DFT results

r²SCAN with spin–orbit coupling gives mobile electrons in AuLaO3 (Pbcm, #57) a S (600 K, doping 1e+18 cm⁻³) of -760 μV/K, a S (600 K, doping 1e+19 cm⁻³) of -562 μV/K, a S (600 K, doping 1e+20 cm⁻³) of -364 μV/K and a S (600 K, doping 1e+21 cm⁻³) of -176 μV/K.

HSE06 with spin–orbit coupling predicts that mobile electrons in tetragonal red lead has a S (600 K, doping 1e+18 cm⁻³) of -456 μV/K, a S (600 K, doping 1e+19 cm⁻³) of -262 μV/K and a S (600 K, doping 1e+20 cm⁻³) of -102 μV/K.

r²SCAN with spin–orbit coupling gives electrons in inverse spinel Zn2SnO4 (Imma) a S (600 K, doping 1e+18 cm⁻³) of -404 μV/K, a S (600 K, doping 1e+19 cm⁻³) of -214 μV/K and a S (600 K, doping 1e+20 cm⁻³) of -71 μV/K.

HSE06 with spin–orbit coupling predicts that mobile electrons in BrInTe (P2_1/c, #14) has a S (600 K, doping 1e+18 cm⁻³) of -593 μV/K, a S (600 K, doping 1e+19 cm⁻³) of -395 μV/K, a S (600 K, doping 1e+20 cm⁻³) of -206 μV/K and a S (600 K, doping 1e+21 cm⁻³) of -65 μV/K.

HSE06 with spin–orbit coupling predicts that holes in LiCdBO3 (P-1) has a S (600 K, doping 1e+18 cm⁻³) of 822 μV/K, a S (600 K, doping 1e+19 cm⁻³) of 623 μV/K, a S (600 K, doping 1e+20 cm⁻³) of 425 μV/K and a S (600 K, doping 1e+21 cm⁻³) of 225 μV/K.

r²SCAN with spin–orbit coupling gives hole carriers in dibarium trisilicate (Ba2Si3O8) (P2_1, #4) (remark: The holes are so heavy that they may hop rather than move in bands, which the calculation assumes) a S (600 K, doping 1e+18 cm⁻³) of 769 μV/K, a S (600 K, doping 1e+19 cm⁻³) of 571 μV/K, a S (600 K, doping 1e+20 cm⁻³) of 372 μV/K and a S (600 K, doping 1e+21 cm⁻³) of 173 μV/K.

r²SCAN with spin–orbit coupling gives mobile electrons in NaO6Sr3Ta (R-3c, #167) a S (600 K, doping 1e+18 cm⁻³) of -714 μV/K, a S (600 K, doping 1e+19 cm⁻³) of -516 μV/K, a S (600 K, doping 1e+20 cm⁻³) of -318 μV/K and a S (600 K, doping 1e+21 cm⁻³) of -128 μV/K.

r²SCAN with spin–orbit coupling gives electrons in InS (R3m) a S (600 K, doping 1e+18 cm⁻³) of -369 μV/K, a S (600 K, doping 1e+19 cm⁻³) of -183 μV/K and a S (600 K, doping 1e+20 cm⁻³) of -66 μV/K.

HSE06 with spin–orbit coupling predicts that electrons in Zn3In2S6 (P3m1) has a S (600 K, doping 1e+18 cm⁻³) of -390 μV/K, a S (600 K, doping 1e+19 cm⁻³) of -202 μV/K and a S (600 K, doping 1e+20 cm⁻³) of -65 μV/K.

r²SCAN with spin–orbit coupling predicts that mobile electrons in Br5InSn2 (I4/mcm, #140) has a S (600 K, doping 1e+18 cm⁻³) of -565 μV/K, a S (600 K, doping 1e+19 cm⁻³) of -368 μV/K, a S (600 K, doping 1e+20 cm⁻³) of -177 μV/K and a S (600 K, doping 1e+21 cm⁻³) of -72 μV/K.

r²SCAN with spin–orbit coupling gives mobile electrons in Al2As4Ca3 (C2/c, #15) a S (600 K, doping 1e+18 cm⁻³) of -633 μV/K, a S (600 K, doping 1e+19 cm⁻³) of -436 μV/K, a S (600 K, doping 1e+20 cm⁻³) of -249 μV/K and a S (600 K, doping 1e+21 cm⁻³) of -115 μV/K.

r²SCAN with spin–orbit coupling gives electrons in GeO2 (C2) a S (600 K, doping 1e+18 cm⁻³) of -491 μV/K, a S (600 K, doping 1e+19 cm⁻³) of -295 μV/K and a S (600 K, doping 1e+20 cm⁻³) of -122 μV/K.

HSE06 with spin–orbit coupling gives mobile electrons in AgAsSe2 (R-3m, #166) a S (600 K, doping 1e+18 cm⁻³) of -159 μV/K, a S (600 K, doping 1e+19 cm⁻³) of -345 μV/K, a S (600 K, doping 1e+20 cm⁻³) of -199 μV/K and a S (600 K, doping 1e+21 cm⁻³) of -75 μV/K.

HSE06 with spin–orbit coupling predicts that mobile electrons in Ag3ClCrO4 (P4/nmm, #129) has a S (600 K, doping 1e+18 cm⁻³) of -714 μV/K, a S (600 K, doping 1e+19 cm⁻³) of -516 μV/K, a S (600 K, doping 1e+20 cm⁻³) of -320 μV/K and a S (600 K, doping 1e+21 cm⁻³) of -140 μV/K.

r²SCAN with spin–orbit coupling gives hole carriers in Br8Hg2PdRb2 (C2/m, #12) (remark: The undoped crystal's own electrons and holes change the coefficient by 10 μV/K or more up to 10¹⁸ per cm³ at 900 K, and the second set's often at heavier doping and lower temperature too. Those values hang on the gap, and on giving electrons and holes the same relaxation time. r2SCAN usually makes a gap too narrow; The holes are so heavy that they may hop rather than move in bands, which the calculation assumes) a S (600 K, doping 1e+18 cm⁻³) of 734 μV/K, a S (600 K, doping 1e+19 cm⁻³) of 536 μV/K, a S (600 K, doping 1e+20 cm⁻³) of 336 μV/K and a S (600 K, doping 1e+21 cm⁻³) of 129 μV/K.

r²SCAN with spin–orbit coupling predicts that electrons in TlBe2F5 (C2/c) has a S (600 K, doping 1e+18 cm⁻³) of -564 μV/K, a S (600 K, doping 1e+19 cm⁻³) of -366 μV/K and a S (600 K, doping 1e+20 cm⁻³) of -179 μV/K.